Computed values

We ran r2SCAN on Cu2ZnSiTe2S2 (C2) and found that its largest Pockels coefficient is 4.04 pm/V, its largest n3r is 108 pm/V and its largest n3r over the permittivity along the field is 9.72 pm/V.
We ran r2SCAN on Cs<sub>2</sub>SO<sub>3</sub> (P-3m1) and found that its electron mass (in the ab plane) is 1.4 m_e and its electron mass (along c) is 1.4 m_e.
We ran r2SCAN on BaAgZn2 (R3m) and found that its unscreened plasma energy of free electrons is 5.04 eV, its least unscreened plasma energy over polarisations is 2.63 eV, its lowest plasmon is 8.00 eV, its plasmonic quality −ε1/ε2 at 633 nm is 1.3, its sunlight absorbed by an opaque piece is 35 % and its daylight through a 10 nm film is 51 %.
When Sc4SnSe3 (I4/mmm) is calculated with r2SCAN, the bulk modulus is 79 GPa.
When AlFe<sub>4</sub>VSi<sub>2</sub> (R-3m) is calculated with r2SCAN, the strongest infrared line is 294 cm-1, the strongest infrared line's intensity is 4838 km/mol, the total infrared intensity is 13556 km/mol and the highest polar longitudinal frequency is 455 cm-1.
When Ti<sub>Ga</sub>-N<sub>O</sub> in beta-gallium sesquioxide is calculated with HSE06 (remark: N_O–Ti_Ga(+4) may not be converged), the binding energy (positive if they attract) (N_O(+3) + Ti_Ga(+1) → N_O–Ti_Ga(+4)) is -1.40 eV.
We ran r²SCAN+U on InCe<sub>2</sub>Br<sub>8</sub> (C2/m) and found that its mean Bader charge (Ce) is 2.00 e, its mean Bader charge (In) is 1.20 e and its mean Bader charge (Br) is -0.65 e.
When the (100) surface of CdSiN2 (Pna21) is calculated with r2SCAN, the surface energy is 1.7 J/m².
When AgBSe2 (I-42d) is calculated with r2SCAN, the formation energy is -0.1 eV per atom.
When NpBi<sub>3</sub>K<sub>3</sub>Se<sub>8</sub> (R-3m) is calculated with r²SCAN+rVV10, the energy above hull is 10 meV/atom, the cohesive energy is 3.52 eV/atom and the density is 5.63 g/cm³.
When TlAuCl4 (C2/c) is calculated with r²SCAN+rVV10 shifted to the HSE06 gap, the calculated onset above band gap is 0.09 eV, the onset of direct absorption at 10 per μm is 3.05 eV, the direct absorption at 589 nm is 0.00 per μm and the efficiency of an ideal solar cell 0.5 μm thick by direct absorption is 10.6 %.
When CoNaRbBr<sub>4</sub> (P2<sub>1</sub>/m) is calculated with r²SCAN+U+rVV10, the mean spins with what they induce (Co) is 3 μB.
When C<sub>12</sub>H<sub>12</sub>Cl<sub>4</sub>N<sub>2</sub>Ni (P-1) (lattice fixed to that of C<sub>12</sub>H<sub>12</sub>Cl<sub>4</sub>N<sub>2</sub>Pd) is calculated with HISS (remark: doubtful), the hole mass (harmonic mean over directions) is 2.232 m_e.
We ran r²SCAN+rVV10 shifted to the HSE06 gap on SrPb2(BO3)2 (P-3) and found that its refractive index at 589 nm (across c) is 1.92 and its refractive index at 589 nm (along c) is 1.84.
We ran r²SCAN+rVV10 on MgSbBr<sub>6</sub> (R-3m) and found that its formation energy is -0.9 eV per atom.
When tin triphosphide (SnP<sub>3</sub>) (R-3m) is calculated with r2SCAN, the width of hyperbolic range is 0.29 eV and the mean interband ε2 from 800 to 2500 nm is 13.
We ran r2SCAN on amorphous Mo<sub>7</sub>Ge<sub>3</sub> (remark: a learned potential made the glass; some cells are partly ordered; this method failed its lab check) and found that its total thermal conductivity at 300 K is 5.46 W/(m K), its electronic thermal conductivity at 300 K is 4.71 W/(m K) and its vibrational thermal conductivity at 300 K is 0.75 W/(m K).
When amorphous Si<sub>0.183</sub>C<sub>0.606</sub>N<sub>0.211</sub>:H (29 at.% H, 1.940 g/cm3) is calculated with r²SCAN+rVV10 (remark: a learned potential made the glass), the Cahill-Pohl minimum thermal conductivity at 300 K is 1.5 W/(m K), the Cahill-Pohl minimum thermal conductivity at high temperature is 2.1 W/(m K), the longitudinal speed of sound is 7.85 km/s and the transverse speed of sound is 4.50 km/s.
When TcSr<sub>3</sub>Na<sub>3</sub>O<sub>8</sub> (R-3m) is calculated with r2SCAN, the calculated least direct gap is 1.00 eV.
When AsTe (C2) is calculated with r²SCAN+rVV10 shifted to the HSE06 gap, the calculated onset above band gap is 0.32 eV, the onset of direct absorption at 10 per μm is 1.61 eV and the efficiency of an ideal solar cell 0.5 μm thick by direct absorption is 23.6 %.
We ran r2SCAN on AlGa<sub>2</sub>Pt<sub>2</sub>NiZr<sub>3</sub> (Amm2) and found that its plasma frequency is 3.18 eV, its rms Fermi velocity is 5.46 ×10⁵ m/s, its resistivity times mean free path is 27.1 ×10⁻¹⁶ Ω m², its lowest plasma frequency is 0.80 eV, its highest plasma frequency is 5.37 eV and its resistivity times mean free path along best axis is 9.53 ×10⁻¹⁶ Ω m².
We ran r²SCAN+rVV10 shifted to the HSE06 gap on C<sub>7</sub>H<sub>12</sub>NO<sub>5</sub>P (P-1) and found that its refractive index at 589 nm (at 47° from b) is 1.54, its refractive index at 589 nm (at 58° from c) is 1.76 and its refractive index at 589 nm (at 40° from c) is 1.81.
When Al<sub>2</sub>Cu<sub>3</sub>YO<sub>6</sub> (C2/m) is calculated with HSE06, the calculated least direct gap is 3.42 eV and the calculated band gap with spin-orbit coupling is 3.42 eV.
When Pnma YScO3(001) on P-4m2 AlInP2(100) [zincblende (110)] is calculated with r²SCAN+rVV10, the work of separation is 2.09 J/m², the shortest distance across is 1.79 Å and the interface dipole is -1.56 eV.